Compound, Space group, Method, Result
NbO2, P21/c, r2SCAN with spin–orbit coupling, spin splitting ΔEVB 0.00 meV; α (VB spin splitting) 0.00 eV Å; spin splitting of the conduction band 0.00 meV; spin-splitting coefficient α for conduction electrons 0.00 eV Å
TlRaIO6, "P312, no. 149", r2SCAN with spin–orbit coupling, spin splitting ΔEVB 51 meV; spin splitting of the conduction band 0.00 meV
Ac3Mg2TaO9, "P-3m1, no. 164", r2SCAN with spin–orbit coupling, spin splitting ΔEVB 0.00 meV; α (VB spin splitting) 0.00 eV Å; spin splitting of the conduction band 0.00 meV; spin-splitting coefficient α for conduction electrons 0.00 eV Å
K2In2B2P4O16(OH)2, P-1, r2SCAN with spin–orbit coupling, spin splitting ΔEVB 0.00 meV; α (VB spin splitting) 0.00 eV Å; spin splitting of the conduction band 0.00 meV; spin-splitting coefficient α for conduction electrons 0.00 eV Å
Cs4PbCl6, "R-3c, no. 167", r2SCAN with spin–orbit coupling, spin splitting ΔEVB 0.00 meV; α (VB spin splitting) 0.00 eV Å; spin splitting of the conduction band 0.00 meV; spin-splitting coefficient α for conduction electrons 0.00 eV Å
C15H19NO3S, "P-1, no. 2", r2SCAN with spin–orbit coupling, spin splitting ΔEVB 0.00 meV; α (VB spin splitting) 0.00 eV Å; spin splitting of the conduction band 0.00 meV; spin-splitting coefficient α for conduction electrons 0.00 eV Å
Sr12Al14O33, "I-4, no. 82", r2SCAN with spin–orbit coupling, spin splitting ΔEVB 0.00 meV; spin splitting of the conduction band 0.00 meV
Ba2SrTc2N6, C2/m, r2SCAN with spin–orbit coupling, spin splitting ΔEVB 0.00 meV; α (VB spin splitting) 0.00 eV Å; spin splitting of the conduction band 0.00 meV; spin-splitting coefficient α for conduction electrons 0.00 eV Å
SrZnGe2O6, C2/c, r2SCAN with spin–orbit coupling, spin splitting ΔEVB 0.00 meV; α (VB spin splitting) 0.00 eV Å; spin splitting of the conduction band 0.00 meV; spin-splitting coefficient α for conduction electrons 0.00 eV Å
Sr3Sc(BO3)3, "R-3, no. 148", r2SCAN with spin–orbit coupling, spin splitting ΔEVB 0.00 meV; α (VB spin splitting) 0.00 eV Å; spin splitting of the conduction band 0.00 meV; spin-splitting coefficient α for conduction electrons 0.00 eV Å
CsNa(ClO4)2, "R-3m, no. 166", r2SCAN with spin–orbit coupling, spin splitting ΔEVB 0.00 meV; α (VB spin splitting) 0.00 eV Å; spin splitting of the conduction band 0.00 meV; spin-splitting coefficient α for conduction electrons 0.00 eV Å
Cs7Ca4(N3)15, P-1, r2SCAN with spin–orbit coupling, spin splitting ΔEVB 0.00 meV; α (VB spin splitting) 0.00 eV Å; spin splitting of the conduction band 0.00 meV; spin-splitting coefficient α for conduction electrons 0.00 eV Å
SnGeTe2, "Pnma, no. 62", r2SCAN with spin–orbit coupling, spin splitting ΔEVB 0.00 meV; α (VB spin splitting) 0.00 eV Å; spin splitting of the conduction band 0.00 meV; spin-splitting coefficient α for conduction electrons 0.00 eV Å
Cs2PtI2Br4, "I4/mmm, no. 139", r2SCAN with spin–orbit coupling, spin splitting ΔEVB 0.00 meV; α (VB spin splitting) 0.00 eV Å; spin splitting of the conduction band 0.00 meV; spin-splitting coefficient α for conduction electrons 0.00 eV Å
Ac4N2Se2S, "C2/m, no. 12", r2SCAN with spin–orbit coupling, spin splitting ΔEVB 0.00 meV; α (VB spin splitting) 0.00 eV Å; spin splitting of the conduction band 0.00 meV; spin-splitting coefficient α for conduction electrons 0.00 eV Å
Ba9Ca3Mo4N16, P21, r2SCAN with spin–orbit coupling, spin splitting ΔEVB 0.00 meV; spin splitting of the conduction band 0.00 meV